Simulation summary

| compound | space group | theory | result |
|---|---|---|---|
| NbNa3Se4 | I-43m | HSE06 | cell volume (Z = 2) 418.6 Å³; volume per atom 26.16 Å³ |
| L12 Pt3Pd | - | PBE | unit cell volume 62.02 Å³; number of atoms in the cell 4 |
| Cd4SSe3 | C2/m | PBEsol | unit cell volume (16 atoms) 347.4 Å³; volume per atom 21.71 Å³ |
| LaMnHfO5 | P31m | r²SCAN+U | volume of the unit cell (Z = 3) 312.5 Å³ |
| In2B2PAs3 | P-4m2 | PBEsol | cell volume 155.5 Å³; number of formula units Z 1 |
| zirconium monosilicide | Cmmm | PET-OMat-S (machine-learned potential) | unit cell volume (4 atoms) 72.78 Å³ |
| wolframite-type scandium tantalate | - | HSE06 | unit cell volume (12 atoms) 139.4 Å³ |
| TiZrNbO6 | P3m1 | MACE-MPA-0 (machine-learned potential) | volume of the unit cell (Z = 1) 95.17 Å³ |
| gamma-Nb4N3 | - | PBEsol | cell volume 163.2 Å³; number of formula units Z 2; volume per atom 11.66 Å³ |
| HgCd3Se4 | Pmc2_1 | Stillinger-Weber (force field) | volume of the unit cell 444.8 Å³; number of atoms in the cell 16; volume per atom 27.80 Å³ |
| AlAgRhTi | I-4m2 | LDA | cell volume V (Z = 2) 116.8 Å³; volume per atom 14.60 Å³ |
| GaInMg2 | P4/mmm | SevenNet-l3i5 (machine-learned potential) | conventional cell volume (4 atoms) 85.65 Å³ |
| MnCaF6 | R-3 | HISS | unit-cell volume (hexagonal axes) 379.3 Å³; number of atoms in the cell 24; volume per atom 15.81 Å³ |
| Bi2SnCd | I-42d | r²SCAN+rVV10 | unit cell volume 600.3 Å³; number of atoms in the cell 16 |
| AuAg4 | I4/m | PET-OMat-S (machine-learned potential) | unit cell volume (Z = 2) 178.4 Å³ |
| Rh5Mg4Ge | P4/mmm | r2SCAN | volume of the conventional unit cell (10 atoms) 145.0 Å³; volume per atom 14.50 Å³ |
| zirconium silicate | I4_1/amd | PBE0 | volume of the unit cell 261.1 Å³; number of atoms in the cell 24; volume per atom 10.88 Å³ |
| WTi | Cmmm | PBEsol | volume of the conventional unit cell 62.57 Å³; number of atoms in the cell 4; volume per atom 15.64 Å³ |
| Ti3Ge | Cmcm | HSE12s | volume of the conventional unit cell (16 atoms) 253.2 Å³; volume per atom 15.82 Å³ |
| Zr5In3B | P63/mcm | PBEsol | unit cell volume (Z = 2) 359.6 Å³ |
| Ga3Ti5O | P6_3/mcm | r2SCAN | volume of the unit cell 259.6 Å³; number of atoms in the cell 18; volume per atom 14.42 Å³ |
| Au7Cu2 | P-31m | EAM (force field) | unit-cell volume 143.5 Å³; number of formula units Z 1; volume per atom 15.94 Å³ |
| FeCa2Si3 | P6/mmm | PBE | conventional cell volume 312.4 Å³; number of atoms in the cell 12 |
| Be15ZnO16 | R3m | r2SCAN | cell volume V (hexagonal axes) 682.6 Å³; number of formula units Z 3; volume per atom 7.110 Å³ |
| Sc4AsTe4 | I4/m | BEEF-vdW | cell volume V 494.1 Å³; number of formula units Z 2; volume per atom 27.45 Å³ |
| NbP | I41md | PBE | unit-cell volume (8 atoms) 127.8 Å³ |
| Bi2HgS4 | C2/m | r2SCAN | volume of the conventional unit cell (Z = 2) 416.2 Å³; volume per atom 29.73 Å³ |
| Y2CaTe4 | P2/m | r²SCAN+rVV10 | volume of the conventional unit cell (Z = 1) 239.2 Å³ |
| BiAsSe | C2/m | HSE06+D3(BJ) | cell volume (Z = 4) 311.0 Å³ |
| LiBaF3 | Pm-3m | optB88-vdW | unit cell volume 64.75 Å³; number of atoms in the cell 5; volume per atom 12.95 Å³ |
| calcium nitride hydride | Fd-3m | PET-OMAD-S (machine-learned potential) | unit cell volume 994.4 Å³; number of atoms in the cell 64 |
| orthorhombic silicon disulfide | - | rVV10 | unit cell volume (Z = 4) 292.3 Å³ |